DFT results

DFT (r2SCAN) predicts that rhombohedral AuIrO4 (R-3) has a formation energy of -0.39 eV atom⁻¹.
DFT-PBEsol gives rhombohedral Pd2Te3 (R-3) a formation energy of -0.35 eV atom⁻¹.